First-principles data

Formula	Symmetry	Case	Method	Remark	Result
V3Mn3Si2	R32	-	r²SCAN	-	density 6.46 g/cm³; energy above competing phases 33 meV/atom; cohesive energy 4.54 eV/atom; states at Fermi level 0.65 per eV per atom
tetragonal BaTiO3 (100)/cubic PbS (110) interface	-	-	r2SCAN+rVV10 with HSE06 band edges	-	valence offset (film less substrate) -2.55 eV
Ti3AlC2	P63/mmc	-	B3LYP	-	elastic constant C33 310 GPa; elastic constant C44 122 GPa; elastic constant C66 150 GPa
Ti2As3Se	P4mm	-	r²SCAN	-	shear modulus 60 GPa; Young's modulus 153 GPa
Mo3CAs	Cmcm	-	PET-OMAD-S (machine-learned potential)	-	shear modulus (Hill average) 62.89 GPa; Young's modulus (Hill average) 172.0 GPa; Poisson's ratio (Hill average) 0.367; longitudinal speed of sound in a polycrystal 5.671 km/s; transverse speed of sound in a polycrystal 2.597 km/s; elastic Debye temperature 367.3 K
BaCa6O(PO4)4	R-3m	-	r2SCAN shifted to the HSE06 gap	-	onset of direct absorption at 1 per μm 6.19 eV; theoretical onset above band gap 0.13 eV; onset of direct absorption at 10 per μm 7.53 eV; direct absorption at 589 nm 0.00 per μm; efficiency of an ideal solar cell 0.5 μm thick by direct absorption 0.0 %
Ba2Zn2AsPO	Cm	-	r²SCAN	-	mean phonon frequency (Ba) 87 cm-1; mean phonon frequency (Zn) 145 cm-1; mean phonon frequency (As) 148 cm-1; mean phonon frequency (P) 233 cm-1; mean phonon frequency (O) 279 cm-1
CdSbP	C2	-	r²SCAN	-	powder d 42.7 pm/V; largest d with pump and harmonic polarised alike 67.4 pm/V; Miller ratio 0.013 pm/V
ZrTe6Cl6	Pbcm	-	r2SCAN+rVV10 shifted to the HSE06 gap	-	theoretical onset above band gap 0.08 eV; onset of direct absorption at 10 per μm 1.98 eV; direct absorption at 589 nm 17 per μm; efficiency of an ideal solar cell 0.5 μm thick by direct absorption 23.5 %
AcCoNbO6	C2	-	r2SCAN+U	-	hole mass (at 17° from c) 3.0 m_e; hole mass (along b) 4.2 m_e; hole mass (at 17° from the normal to the bc plane) 5.6 m_e
Ta2GaCl6	C2/m	biaxial ε∥ = -1%, (001) plane	rev-vdW-DF2	-	density of states within about 0.2 eV of the Fermi level 0.179 states/eV per atom; energy relative to the unstrained cell 1.518 meV/atom; mean in-plane stress, positive in tension -0.804 GPa
BaMnSnSb	Cmcm	-	rMS-RPBEl	-	density of states within about 0.2 eV of the Fermi level 0.565 states/eV per atom; spin polarisation near the Fermi level -27.87 %; largest spin moment on one atom 3.961 μB
KPuH2Br8	P-1	-	r2SCAN+rVV10	-	nearest neighbours (H–Br) 1.45 Å; nearest neighbours (Pu–Br) 2.67 Å; nearest neighbours (K–Br) 3.25 Å
silver chromium diselenide (AgCrSe2)	R3m	-	r²SCAN	-	energy above hull 44 meV/atom; cohesive energy 3.39 eV/atom; density 6.59 g/cm³
HgSc4As4Se	R3m	under uniaxial strain of +3% in the [11-20] direction, other dimensions fixed	HSE06	-	theoretical smallest direct gap 2.108 eV; energy relative to the unstrained cell 5.777 meV/atom; uniaxial stress, positive in tension 2.128 GPa
MgVO3	P-1	-	r2SCAN+U	-	shear modulus 90 GPa
CBr3F3Ge	C2/m	-	HSEsol	-	theoretical band gap 4.84 eV
Ba2RuNbO6	P4/mmm	ordering with P4/mmm symmetry, 33% of pairs unlike	PBEsol+DMFT	-	largest lasting moment of a d shell in the paramagnet 0.551 μB; largest instantaneous moment of a d shell 1.368 μB; mass enhancement of the quasiparticles 1.749
SnSi3	Pm	neutral missing Si atom (site 9 of 9), 24-atom simulation cell, Si-rich chemical potentials	HSE06	doubtful: it includes the strain energy of another functional's geometry	formation energy 1.11 eV
YCo2RhB	P4/mmm	-	r2SCAN + spin-orbit coupling	-	orbital moments (spins along a, Co) 0.049 μB; orbital moments (spins along a, B) 0.001 μB
MgCdZnO3	Imm2	-	r²SCAN	-	hole mass (harmonic mean over directions) 0.741 m_e
InAsSb (Sb fraction 0.8125)/InSb heterojunction (substrate: InSb(001))	-	-	HSE06 + spin-orbit coupling	a layer has next to no gap	electron barrier from the first layer into the second 0.224 eV; hole barrier from the first layer into the second -0.0174 eV; theoretical first layer's gap -0.130 eV; theoretical second layer's gap 0.0771 eV
strontium hexafluoroaurate (SrAu2F12)	P-4m2	hole transport	HSE06 + spin-orbit coupling	The holes are so heavy that they may hop rather than move in bands, which the calculation assumes	Seebeck coefficient at 900 K (doping 1e+18 per cm³) 814 μV/K; Seebeck coefficient at 900 K (doping 1e+19 per cm³) 616 μV/K; Seebeck coefficient at 900 K (doping 1e+20 per cm³) 417 μV/K; Seebeck coefficient at 900 K (doping 1e+21 per cm³) 219 μV/K
Sr2Co0.75Ca0.25WO6	P-1	substitutionally disordered alloy	r2SCAN+U	-	formation energy -2.73 eV per atom